| Compound | Symmetry | Case | Functional | Result |
|---|---|---|---|---|
| ScCu₉Sn₂ | No. 166 | - | r2SCAN | resistivity × MFP, worst axis 13.4 ×10⁻¹⁶ Ω m² |
| Sc₂HfAlC(101) slab | No. 123 | terminated by ScHf over ScAlC and, on the other side, terminated by ScAlC over ScHf | r2SCAN | mean surface excess energy per unit area 2.32 J/m2; directionally averaged mean tensile surface stress f 1.2 N/m |
| RaAs₂O₆ | No. 162 | - | r2SCAN | calculated band gap Eg 3.9 eV |
| Mg₂GeS₄ | No. 62 | n-type carriers | r²SCAN with spin–orbit coupling | Seebeck coefficient at 600 K and a carrier concentration of 1e+18 cm⁻³ -594 μV K⁻¹; Seebeck coefficient at 600 K and a carrier concentration of 1e+19 cm⁻³ -397 μV K⁻¹; Seebeck coefficient at 600 K and a carrier concentration of 1e+20 cm⁻³ -209 μV K⁻¹; Seebeck coefficient at 600 K and a carrier concentration of 1e+21 cm⁻³ -64 μV K⁻¹ |